Simulation summary

- BiSeI in P-3m1: rev-vdW-DF2 unit cell volume (Z = 2) 206.7 Å³
- Cu2ZnGeTeSe3 in Cm, monoclinic: r2SCAN+rVV10 unit cell volume (16 atoms) 364.0 Å³
- CaPdAg in Imma, orthorhombic: DFT (PBEsol) unit cell volume (12 atoms) 234.8 Å³
- YTe2 in P4/nmm, tetragonal: r2SCAN+rVV10 unit cell volume 173.5 Å³, number of atoms in the cell 6